Formula, Space group, Functional, Excess of the least direct gap over the band gap by HSE06 with spin-orbit coupling [eV], Narrowing of HSE06's band gap by spin-orbit coupling [eV]
YAB (YAl3(BO3)4), R32, HSE06 with spin-orbit coupling, 0.05, 0.00
SrAgAs, P63/mmc, HSE06 with spin-orbit coupling, 0.00, 0.07
YBe2(BO3)2(OH)·H2O, P1, HSE06 with spin-orbit coupling, 0.07, 0.00